compound  symmetry  functional  density of states at the Fermi level [per eV per atom]
BaRhPdSb₂ (barium rhodium palladium antimonide)  P4/nmm, no. 129  DFT-r2SCAN  0.63
Y₂AlSnC (yttrium aluminum tin carbide)  P4/mmm, no. 123  DFT-r2SCAN  0.49
intermetallic ZnGa₁₂Al₆  R-3, no. 148  DFT-r2SCAN  0.34
intermetallic SrZn₃  Cmcm, no. 63  DFT-r2SCAN  0.41
La₅Si₅I₃  C2/m, no. 12  r2SCAN+rVV10  0.34
NiMn2Te4  Fd-3m  DFT-r2SCAN  0.59
intermetallic ScZrCu₁₀  Pmmm, no. 47  DFT-r2SCAN  0.73
La₃Pd₄Si₄ (lanthanum palladium silicide)  Immm, no. 71  DFT-r2SCAN  0.68
intermetallic Ni₃Au₂Al₂  R-3m, no. 166  DFT-r2SCAN  0.49
Pd4Ag2Au3  C2/m  DFT-r2SCAN  0.41
intermetallic PtAgAu₂  Cm, no. 8  DFT-r2SCAN  0.34
intermetallic Mg₄NiZn  I4/mcm, no. 140  DFT-r2SCAN  0.36